Task: estimate the DFT-r2SCAN result for La₃CoAl₃Sn₂ [P6̄2m, #189].
Answer: energy above hull 121 meV/atom, cohesive energy 4.35 eV/atom, states at Fermi level 0.41 per eV per atom, unenhanced Sommerfeld coefficient 8.73 mJ/(mol K²), density 5.96 g/cm³ and formation energy with spin-orbit coupling -0.594 eV/atom